Simulation summary

In1 Ni1 Tb1 (P-62m, hexagonal); r²SCAN (remark: 4f moments left out); magnetic moment per formula unit: 0.00 μB
LiSbO3 (lithium antimonate) (R3c, rhombohedral); r²SCAN; magnetic moment per formula unit: 0.00 μB
HfMo2TiO8 (Pmmm); AM05+U (remark: another spin order may be lower); magnetic moment per formula unit: 4.00 μB
ilmenite potassium metaantimonate; r2SCAN+rVV10; magnetic moment per formula unit: 0.00 μB